Simulation summary

PbSn4Se5 [No. 87] | MACE-MPA-0 (machine-learned potential) | lowest optical phonon at the zone centre (negative if imaginary) 13.24 cm⁻¹
MnCuN [P4/nmm], at 12 GPa | CHGNet 0.3.0 (machine-learned potential) | lowest optical phonon at the zone centre (negative if imaginary) -67.73 cm⁻¹
InMg2Sr [No. 216] | vdW-DF3-opt2 | lowest optical phonon at the zone centre (negative if imaginary) 107.6 cm⁻¹
Pb2CGe [No. 156] | GGA-PBEsol | lowest optical phonon at the zone centre (negative if imaginary) 14.15 cm⁻¹